Within hybrid DFT (HSE06), BaNd2CuO5 (P4/mbm) (remark: 4f levels left out) is found to have a theoretical band gap E$_{g}$ of 3.6 eV.